Calculations on Zr4RhAg (Cmmm) with PBEsol+DMFT yield an electronic specific-heat coefficient γ of 7.722 mJ/(mol K²).